Computed values

YbPd2 (space group Fd-3m, cubic) / DFT-r2SCAN (remark: doubtful: two programs disagree under PBEsol) / density of states within about 0.4 eV of the Fermi energy 0.476 states/eV per atom
Y6RuGa2 (space group P31m, trigonal), neutral Y vacancy (12-fold site), supercell of 27 atoms / DFT-PBEsol (remark: doubtful: the average over energy may be far from the value at the Fermi level itself, and can even change the other way) / density of states within about 0.4 eV of the Fermi energy 1.000 states/eV per atom
Sr9Cd4Bi9 (space group Pbam), +2% biaxial strain in the (010) plane / r2SCAN+D3(BJ) / density of states within about 0.4 eV of the Fermi energy 0.276 states/eV per atom / total energy per atom referenced to zero strain 5.400 meV atom⁻¹ / mean biaxial stress (tension positive) 1.211 GPa
indium antimonide (InSb) (space group Cmcm, orthorhombic) / TM (remark: doubtful: it relaxed to a cell whose proportions differ from the given one's by over 8%) / density of states within about 0.4 eV of the Fermi energy 0.372 states/eV per atom